Formula  Symmetry  Case  Functional  Remark  Result
AgCuGa2O4  P-6m2  -3.6% biaxial strain in the (0001) plane, other dimensions held  DFT-PBEsol  -  energy relative to the unstrained structure 33.77 meV/atom; mean in-plane normal stress in the tension-positive convention -14.34 GPa
Ca₂CdPBi  Cmc2₁  uniaxial [100] strain of -2.25%, laterally clamped  DFT-PBEsol  -  energy relative to the unstrained structure 4.592 meV/atom; uniaxial stress (tension positive) -2.376 GPa
body-centered cubic columbium  -  -2% isotropic strain within the (001) plane  GFN1-xTB (tight binding)  -  energy relative to the unstrained structure 6.020 meV/atom; mean in-plane normal stress in the tension-positive convention -2.640 GPa
NaLiCdO₂  C2/m  +1.5% isotropic strain within the (001) plane  MACE-MPA-0 (machine-learned potential)  -  energy relative to the unstrained structure 2.305 meV/atom; mean in-plane normal stress in the tension-positive convention 1.755 GPa
MgCu₂O₃  Pmmn  +4.5% [100]/[001] shear strain  PET-MAD-S 1.6 (machine-learned potential)  -  energy relative to the unstrained structure 3.780 meV/atom; shearing stress 2.690 GPa
Sr₃MgFe₂O₉  P3̄m1  (0001) plane strained biaxially by -4.5%, remaining dimensions unchanged  MACE-MPA-0 (machine-learned potential)  -  energy relative to the unstrained structure 47.67 meV/atom; mean in-plane normal stress in the tension-positive convention -15.51 GPa
Na₄ZnAs₂  R3̄m  -2.4% isotropic strain within the (0001) plane  PET-MAD-S 1.6 (machine-learned potential)  -  energy relative to the unstrained structure 4.933 meV/atom; mean in-plane normal stress in the tension-positive convention -1.335 GPa
In2GeTe  I-42d  +1.6% biaxial strain in the (001) plane  vdW-DF-cx  -  energy relative to the unstrained structure 1.953 meV/atom; mean in-plane normal stress in the tension-positive convention 0.756 GPa
rutile SnO2  P42/mnm  -4.5% uniaxial strain along [110], other dimensions held  mBEEF  -  energy relative to the unstrained structure 42.22 meV/atom; uniaxial stress (tension positive) -24.45 GPa
Ca₂SnF₈  C2/m  +0.75% [010]/[001] shear strain  SCAN+rVV10  -  energy relative to the unstrained structure 0.034 meV/atom; shearing stress 0.102 GPa
blue gold (AuIn₂)  -  +5.4% [001]/[110] shear strain  OFR2  doubtful  energy relative to the unstrained structure 3.817 meV/atom
CsLaSTe  R3m  -1.2% biaxial strain in the (0001) plane  DFT-r2SCAN  -  energy relative to the unstrained structure 2.312 meV/atom; mean in-plane normal stress in the tension-positive convention -0.787 GPa
Ag₂HgSnS₄  I4̄2m  uniaxial strain ε = +1% along [001]  MACE-MPA-0 (machine-learned potential)  -  energy relative to the unstrained structure 0.173 meV/atom; uniaxial stress (tension positive) 0.227 GPa
ZnIn2Se4  R3m  +1% biaxial strain in the (0001) plane  vdW-DF2  -  energy relative to the unstrained structure 1.391 meV/atom; mean in-plane normal stress in the tension-positive convention 0.767 GPa
InAu₂Sb  R3̄m  uniaxial strain ε = +2.4% along [11̄00]  PET-OMat-S (machine-learned potential)  -  energy relative to the unstrained structure -0.143 meV/atom; uniaxial stress (tension positive) -0.030 GPa
ZnGaF₅  Immm  uniaxial strain ε = -3% along [100]  DFT-HSE06  doubtful: two programs disagree under PBEsol  energy relative to the unstrained structure 8.288 meV/atom